Simulation summary

Task: estimate the r2SCAN meta-GGA result for BaNi3 (space group R-3m).
Answer: saturation magnetisation μ_0M_s 0.079 T and Fermi-level spin polarization 1 %

Task: estimate the r2SCAN meta-GGA result for trigonal V5S6 (space group P-31c).
Answer: saturation magnetisation μ_0M_s 0.13 T and Fermi-level spin polarization 76 %